NiCuCl3 [Cmc2_1, #36]; r2SCAN+U; cell volume V (Z = 4): 388.6 Å³
Nb4S3Se5 [P3m1, #156]; SCAN+rVV10; cell volume V (12 atoms): 257.0 Å³